formula & symmetry & functional & result & observed \\
\hline
Ru$_{3}$VTa$_{4}$ & Pmmm & DFT-r2SCAN & energy above the hull (EAH) 19 meV atom⁻¹; E$_{coh}$ per atom 7.31 eV atom⁻¹; density of states at the Fermi level 0.50 per eV per atom; band value of the electronic specific heat coefficient 9.52 mJ/(mol K²); calculated density 14.35 g/cm³; energy of formation including the spin-orbit interaction -0.394 eV atom⁻¹ & - \\
IrNi$_{2}$Si & P4/mmm & DFT-r2SCAN & energy above the hull (EAH) 51 meV atom⁻¹; E$_{coh}$ per atom 5.66 eV atom⁻¹; density of states at the Fermi level 0.42 per eV per atom; band value of the electronic specific heat coefficient 4.00 mJ/(mol K²); calculated density 12.02 g/cm³; energy of formation including the spin-orbit interaction -0.384 eV atom⁻¹ & - \\
InCu$_{2}$Sr$_{2}$ & Immm & DFT-r2SCAN & energy above the hull (EAH) 51 meV atom⁻¹; E$_{coh}$ per atom 2.97 eV atom⁻¹; density of states at the Fermi level 0.50 per eV per atom; band value of the electronic specific heat coefficient 5.85 mJ/(mol K²); calculated density 5.43 g/cm³ & - \\
WMo2 & I4/mmm & DFT-r2SCAN & energy above the hull (EAH) 2 meV atom⁻¹; E$_{coh}$ per atom 6.41 eV atom⁻¹; density of states at the Fermi level 0.50 per eV per atom; band value of the electronic specific heat coefficient 3.51 mJ/(mol K²); calculated density 13.22 g/cm³; energy of formation including the spin-orbit interaction 0.004 eV atom⁻¹ & - \\
Ga$_{3}$InCa$_{4}$ & Pmm2 & DFT-r2SCAN & energy above the hull (EAH) 18 meV atom⁻¹; E$_{coh}$ per atom 2.94 eV atom⁻¹; density of states at the Fermi level 0.42 per eV per atom; band value of the electronic specific heat coefficient 7.84 mJ/(mol K²); calculated density 3.74 g/cm³ & - \\
Ga$_{7}$Ti$_{3}$ & C2/m & DFT-r2SCAN & energy above the hull (EAH) 16 meV atom⁻¹; E$_{coh}$ per atom 3.83 eV atom⁻¹; density of states at the Fermi level 0.44 per eV per atom; band value of the electronic specific heat coefficient 10.3 mJ/(mol K²); calculated density 6.81 g/cm³ & - \\
AlPd$_{2}$Sr$_{2}$ & C2/c & DFT-r2SCAN & energy above the hull (EAH) 0.0 meV atom⁻¹; E$_{coh}$ per atom 3.77 eV atom⁻¹; density of states at the Fermi level 0.24 per eV per atom; band value of the electronic specific heat coefficient 2.85 mJ/(mol K²); calculated density 5.65 g/cm³ & - \\
NiTaCsS$_{3}$ & P2$_{1}$/m & DFT-r2SCAN & energy above the hull (EAH) 15 meV atom⁻¹; E$_{coh}$ per atom 4.86 eV atom⁻¹; density of states at the Fermi level 0.08 per eV per atom; band value of the electronic specific heat coefficient 1.14 mJ/(mol K²); calculated density 5.73 g/cm³; energy of formation including the spin-orbit interaction -1.169 eV atom⁻¹ & - \\
ZnAgZrMg & F$\bar{4}$3m & DFT-r2SCAN & energy above the hull (EAH) 77 meV atom⁻¹; E$_{coh}$ per atom 3.13 eV atom⁻¹; density of states at the Fermi level 0.41 per eV per atom; band value of the electronic specific heat coefficient 3.84 mJ/(mol K²); calculated density 6.57 g/cm³ & - \\
Al$_{2}$Nb & Cmcm & DFT-r2SCAN & energy above the hull (EAH) 77 meV atom⁻¹; E$_{coh}$ per atom 4.92 eV atom⁻¹; density of states at the Fermi level 0.30 per eV per atom; band value of the electronic specific heat coefficient 2.13 mJ/(mol K²); calculated density 4.98 g/cm³ & - \\
BaCa2Mg2 & P4/mbm & DFT-r2SCAN & energy above the hull (EAH) 48 meV atom⁻¹; E$_{coh}$ per atom 1.96 eV atom⁻¹; density of states at the Fermi level 0.90 per eV per atom; band value of the electronic specific heat coefficient 10.55 mJ/(mol K²); calculated density 2.42 g/cm³ & - \\
Mg3CuZn2 & Cmcm & DFT-r2SCAN & energy above the hull (EAH) 92 meV atom⁻¹; E$_{coh}$ per atom 2.05 eV atom⁻¹; density of states at the Fermi level 0.28 per eV per atom; band value of the electronic specific heat coefficient 4.02 mJ/(mol K²); calculated density 4.29 g/cm³ & - \\
CoYSi$_{2}$ & P2$_{1}$/m & DFT-r2SCAN & energy above the hull (EAH) 0.0 meV atom⁻¹; E$_{coh}$ per atom 5.30 eV atom⁻¹; density of states at the Fermi level 0.37 per eV per atom; band value of the electronic specific heat coefficient 3.44 mJ/(mol K²); calculated density 5.25 g/cm³ & - \\
CoNi6Zn3 & P21/m & DFT-r2SCAN & energy above the hull (EAH) 60 meV atom⁻¹; E$_{coh}$ per atom 3.80 eV atom⁻¹; density of states at the Fermi level 0.69 per eV per atom; band value of the electronic specific heat coefficient 16.3 mJ/(mol K²); calculated density 9.01 g/cm³ & - \\
DyRhIn & P-62m & DFT-r2SCAN & energy above the hull (EAH) 6 meV atom⁻¹; density of states at the Fermi level 0.59 per eV per atom; band value of the electronic specific heat coefficient 4.14 mJ/(mol K²); calculated density 10.05 g/cm³ & - \\
MnMg$_{2}$B$_{6}$ & Pbam & DFT-r2SCAN & energy above the hull (EAH) 0.0 meV atom⁻¹; E$_{coh}$ per atom 5.13 eV atom⁻¹; density of states at the Fermi level 0.09 per eV per atom; band value of the electronic specific heat coefficient 1.98 mJ/(mol K²); calculated density 3.47 g/cm³ & - \\
Y$_{3}$CaSr$_{3}$Te$_{8}$ & R$\bar{3}$m & r²SCAN+rVV10 & energy above the hull (EAH) 41 meV atom⁻¹; E$_{coh}$ per atom 4.56 eV atom⁻¹; density of states at the Fermi level 0.23 per eV per atom; band value of the electronic specific heat coefficient 8.2 mJ/(mol K²); calculated density 5.12 g/cm³; energy of formation including the spin-orbit interaction -1.808 eV atom⁻¹ & - \\
CsPbC$_{2}$O$_{6}$ & C2/c & DFT-r2SCAN & energy above the hull (EAH) 53 meV atom⁻¹; E$_{coh}$ per atom 5.06 eV atom⁻¹; density of states at the Fermi level 0.24 per eV per atom; band value of the electronic specific heat coefficient 5.7 mJ/(mol K²); calculated density 4.72 g/cm³; energy of formation including the spin-orbit interaction -1.451 eV atom⁻¹ & - \\
Pt$_{9}$Sc$_{2}$Ba & R$\bar{3}$m & DFT-r2SCAN & energy above the hull (EAH) 195 meV atom⁻¹; E$_{coh}$ per atom 5.89 eV atom⁻¹; density of states at the Fermi level 0.79 per eV per atom; band value of the electronic specific heat coefficient 22.4 mJ/(mol K²); calculated density 15.01 g/cm³; energy of formation including the spin-orbit interaction -0.767 eV atom⁻¹ & - \\
Pd3Bi2Se2 & C2/m & DFT-r2SCAN & energy above the hull (EAH) 0.0 meV atom⁻¹; E$_{coh}$ per atom 3.51 eV atom⁻¹; density of states at the Fermi level 0.28 per eV per atom; band value of the electronic specific heat coefficient 4.69 mJ/(mol K²); calculated density 9.52 g/cm³; energy of formation including the spin-orbit interaction -0.345 eV atom⁻¹ & - \\
Ir$_{2}$RhV & Amm2 & DFT-r2SCAN & energy above the hull (EAH) 0.0 meV atom⁻¹; E$_{coh}$ per atom 6.61 eV atom⁻¹; density of states at the Fermi level 0.41 per eV per atom; band value of the electronic specific heat coefficient 3.84 mJ/(mol K²); calculated density 16.37 g/cm³; energy of formation including the spin-orbit interaction -0.519 eV atom⁻¹ & - \\
MnCo$_{2}$NiTe$_{6}$ & R3 & DFT-r2SCAN & energy above the hull (EAH) 110 meV atom⁻¹; E$_{coh}$ per atom 3.26 eV atom⁻¹; density of states at the Fermi level 0.37 per eV per atom; band value of the electronic specific heat coefficient 8.8 mJ/(mol K²); calculated density 7.41 g/cm³; energy of formation including the spin-orbit interaction -0.159 eV atom⁻¹ & - \\
Hf$_{3}$CrS$_{6}$ & R$\bar{3}$ & DFT-r2SCAN & energy above the hull (EAH) 6 meV atom⁻¹; E$_{coh}$ per atom 5.65 eV atom⁻¹; density of states at the Fermi level 0.26 per eV per atom; band value of the electronic specific heat coefficient 6.2 mJ/(mol K²); calculated density 6.39 g/cm³; energy of formation including the spin-orbit interaction -1.615 eV atom⁻¹ & - \\
Zn$_{2}$Co$_{2}$Ge & P4/mbm & DFT-r2SCAN & energy above the hull (EAH) 134 meV atom⁻¹; E$_{coh}$ per atom 3.20 eV atom⁻¹; density of states at the Fermi level 0.64 per eV per atom; band value of the electronic specific heat coefficient 7.50 mJ/(mol K²); calculated density 8.08 g/cm³ & - \\
Ir$_{9}$FeCr$_{2}$ & P4/mmm & DFT-r2SCAN & energy above the hull (EAH) 18 meV atom⁻¹; E$_{coh}$ per atom 6.50 eV atom⁻¹; density of states at the Fermi level 0.74 per eV per atom; band value of the electronic specific heat coefficient 21.0 mJ/(mol K²); calculated density 18.99 g/cm³; energy of formation including the spin-orbit interaction -0.191 eV atom⁻¹ & - \\
CuPd$_{6}$Sb$_{2}$ & C2/m & DFT-r2SCAN & energy above the hull (EAH) 37 meV atom⁻¹; E$_{coh}$ per atom 4.08 eV atom⁻¹; density of states at the Fermi level 0.38 per eV per atom; band value of the electronic specific heat coefficient 8.10 mJ/(mol K²); calculated density 11 g/cm³; energy of formation including the spin-orbit interaction -0.345 eV atom⁻¹ & - \\
B2 TiRh & Pm-3m & DFT-r2SCAN & energy above the hull (EAH) 46 meV atom⁻¹; E$_{coh}$ per atom 5.83 eV atom⁻¹; density of states at the Fermi level 1.38 per eV per atom; band value of the electronic specific heat coefficient 6.48 mJ/(mol K²); calculated density 8.48 g/cm³ & TiRh (phase not stated): Sommerfeld coefficient 4.92 mJ/(mol K²) (low-temperature specific heat), density 8.31 g/cm³ \\
Rh$_{5}$BaAs$_{3}$ & Cmcm & DFT-r2SCAN & energy above the hull (EAH) 14 meV atom⁻¹; E$_{coh}$ per atom 4.89 eV atom⁻¹; density of states at the Fermi level 0.45 per eV per atom; band value of the electronic specific heat coefficient 9.54 mJ/(mol K²); calculated density 9.09 g/cm³ & - \\
ZnSr$_{6}$Ba$_{3}$ & P$\bar{3}$m1 & DFT-r2SCAN & energy above the hull (EAH) 30 meV atom⁻¹; E$_{coh}$ per atom 1.86 eV atom⁻¹; density of states at the Fermi level 0.64 per eV per atom; band value of the electronic specific heat coefficient 15.2 mJ/(mol K²); calculated density 2.95 g/cm³ & - \\
InRh$_{2}$Ca & Fm$\bar{3}$m & DFT-r2SCAN & energy above the hull (EAH) 59 meV atom⁻¹; E$_{coh}$ per atom 4.32 eV atom⁻¹; density of states at the Fermi level 0.47 per eV per atom; band value of the electronic specific heat coefficient 4.40 mJ/(mol K²); calculated density 8.49 g/cm³ & - \\
Zn$_{3}$CoCa & Cmcm & DFT-r2SCAN & energy above the hull (EAH) 82 meV atom⁻¹; E$_{coh}$ per atom 2.40 eV atom⁻¹; density of states at the Fermi level 0.35 per eV per atom; band value of the electronic specific heat coefficient 4.15 mJ/(mol K²); calculated density 5.78 g/cm³ & - \\
Zn$_{5}$Ni & Amm2 & DFT-r2SCAN & energy above the hull (EAH) 74 meV atom⁻¹; E$_{coh}$ per atom 2.10 eV atom⁻¹; density of states at the Fermi level 0.32 per eV per atom; band value of the electronic specific heat coefficient 4.44 mJ/(mol K²); calculated density 8.10 g/cm³ & - \\